Simulation summary

r2SCAN run on ordered Rb0.8Na0.2H (R-3m) finished: energy above the convex hull = 39 meV/atom, cohesive energy of the solid = 1.80 eV/atom, theoretical density = 2.55 g/cm^3
AMSET (on r2SCAN's bands) run on NaAg3O2 (Ibam), wavelength: 355, thickness: 2000, diameter: 50, bias: 3, gap: HSE06, bands: semilocal, hole mobility: 1 (remark: with an input set by hand) finished: electron drift mobility in the photodiode = 21.7 cm²/Vs